Computed values

r2SCAN meta-GGA gives monoclinic MgOsO4 in P2/c, monoclinic a mean distance from Os to its 6 nearest neighbours of 1.924 Å.